Simulation summary

Q: What does r2SCAN give for amorphous (Al2O3)0.429(Y2O3)0.252(SiO2)0.319 (remark: a learned potential made the glass)?
A: The formation energy is -3.300 eV/atom.

Q: What does HSE06, as a correction to r2SCAN+rVV10 give for a (10-10)-oriented Zn(OH)Cl surface [P63mc]?
A: The surface ionisation energy by HSE06 is 8.27 eV and the surface electron affinity by HSE06 at the most stable face is 3.82 eV.